Simulation summary

Within DFT (r2SCAN), HfV2Mn3 (space group P4/mmm) is found to have a magnetization of 0.42 T and a Fermi-level spin polarization of 18 %.
Within DFT (r2SCAN), Ti3PdAu (space group I4mm) is found to have a ρλ figure of merit along the worst transport axis of 39.4 ×10⁻¹⁶ Ω m².
Within DFT (r2SCAN), Y3InS6 (space group Pnnm) is found to have an elastic shear modulus of 41.0 GPa, a tensile modulus of 106 GPa, a Poisson's ratio σ of 0.29, a ρ of 4.45 g/cm^3, a modulus of hydrostatic compression of 84.9 GPa and a universal anisotropy index (5G_V/G_R + K_V/K_R − 6) of 0.13.
Ba2Au5In3 (space group P-4m2) was studied in DFT (r2SCAN), where its unscreened Drude plasma frequency ħω_p equals 4.23 eV, its lowest of the three principal unscreened plasma energies equals 2.32 eV, its lowest-energy plasmon equals 8.66 eV, its plasmonic quality factor −ε_1/ε_2 at 633 nm equals 0.64, its opaque-surface solar absorptance α_sol equals 38 % and its fraction of daylight transmitted by a 10-nm-thick film equals 31 %.
Within HSE06 with spin–orbit coupling, holes in ordered Sn0.25Ge0.75O2 (space group Immm) is found to have a maximum PF/τ at 300 K of 4.7 ×10¹⁰ W/(m K² s), a maximum PF/τ at 600 K of 13 ×10¹⁰ W/(m K² s) and a maximum PF/τ at 900 K of 24 ×10¹⁰ W/(m K² s).
Hf3Ni7As4 (space group C2/m) was studied in DFT (r2SCAN), where its n(As 4p) per atom summed over filled states equals 3.9 and its centroid of the occupied As 4p PDOS (E_F = 0) equals -5.28 eV.
ZrFe6Ge6 (space group Immm) was studied in DFT (r2SCAN), where its ρλ figure of merit along the worst transport axis equals 41.5 ×10⁻¹⁶ Ω m².
Ru(0001) on Ta2C(0001) (anti-CdI2 structure) was studied in r2SCAN+rVV10, where its work of separation equals 6.19 J/m2, its W_ad (capped at 2γ_metal) equals 6.19 J/m2, its wetting angle equals 24.7 ° and its interlayer distance at the interface equals 2.26 Å.
BiSeBr (space group Pnma) (at 300 K) was studied in r2SCAN+rVV10, where its median phonon group velocity (heat-carrying modes, κ_max direction) equals 1.1 km s⁻¹ and its median lifetime of heat-carrying phonons along the direction of highest thermal conductivity equals 7.7 ps.
C12H10CrO6 (space group P21) was studied in r2SCAN+rVV10, where its hole eff. mass (a direction) equals 11 mₑ.
Within DFT (r2SCAN), LuGeO3Cl (space group C2/m) is found to have an energy offset between the first and second valence bands of 0.06 eV.
Cs2LaLuS4 (space group P-3m1) was studied in r2SCAN+rVV10, where its electric field gradient V_zz at Cs equals -16.8 ×10²¹ V/m², its electric field gradient asymmetry η at the cesium nucleus equals 0.00, its abs(C_Q) for Cs equals 1.40 MHz, its highest Cs NQR frequency equals 0.299 MHz, its electric field gradient V_zz at La equals 2.29 ×10²¹ V/m² and its electric field gradient asymmetry η at the lanthanum nucleus equals 0.00.
Within DFT (r2SCAN), Mg2Co2Ga3 (space group C2/m) is found to have a DOS within ~0.2 eV of E_F of 0.566 states/eV per atom.
Within DFT (r2SCAN), a (10-11) slab of SrZn2As2 (space group P-3m1) is found to have a surface energy σ of 0.4 J/m2.
largely disordered Ba3Ru deposited on a-Al2O3, interfacial oxygen 4.5 nm⁻² was studied in r2SCAN with HSE06 band edges (remark: a learned potential made the glass; doubtful), where its Schottky barrier to the valence band equals 5.291 eV.
Within r2SCAN with HSE06 band edges, crystalline Ir3V on amorphous Al2O3 with 7 O/nm² between them (remark: a learned potential made the glass; doubtful) is found to have a Schottky barrier to the valence band of 2.562 eV.